We ran r2SCAN+U on Al2GaFeMg2O8 in No. 44 (temperature: 300) and found that its share of the heat-carrying phonons' scattering that is by four-phonon collisions at 300 K by the Boltzmann equation in r2SCAN+U is 2.3 % and its free path beyond which half of the heat is carried at 300 K by the Boltzmann equation in r2SCAN+U is 108.6 nm.